Hf7CaO15 [P-1, No. 2]
functional: DFT-HSE06
calculated least direct gap: 5.71 eV
calculated band gap with spin-orbit coupling: 5.69 eV
calculated least direct gap with spin-orbit coupling: 5.69 eV

PaO5As [C2/c, No. 15]
functional: DFT-HSE06
calculated least direct gap: 5.10 eV
calculated band gap with spin-orbit coupling: 4.78 eV
calculated least direct gap with spin-orbit coupling: 4.78 eV

Fe2Na3O6 [C2, No. 5]
functional: r2SCAN+U
calculated least direct gap: 0.82 eV

Mn2CaF6 [Immm, No. 71]
functional: r2SCAN+U
calculated least direct gap: 4.69 eV

ZnCu2Rb3F9 [P-3m1, No. 164]
functional: DFT-HSE06
calculated least direct gap: 3.22 eV

TiCeNa2Cl8 [P2/m, No. 10]
functional: DFT-HSE06
calculated least direct gap: 3.04 eV

CoK2Br4 [P21/m, No. 11]
functional: DFT-HSE06
calculated least direct gap: 4.31 eV

NaInTe2O6 [Pbca, No. 61]
functional: PBE0
calculated least direct gap: 5.13 eV

CaP3NOF18 [P1]
functional: DFT-HSE06
calculated least direct gap: 4.72 eV

Cs2NaAg3F12 [R-3]
functional: DFT-HSE06
calculated least direct gap: 3.88 eV
calculated band gap with spin-orbit coupling: 3.84 eV

ThCe2Ca3N6 [C2/m, No. 12]
functional: DFT-r2SCAN
calculated least direct gap: 1.57 eV
calculated band gap with spin-orbit coupling: 1.25 eV

ScRbSe2 [R-3m, No. 166]
functional: DFT-HSE06
calculated least direct gap: 3.12 eV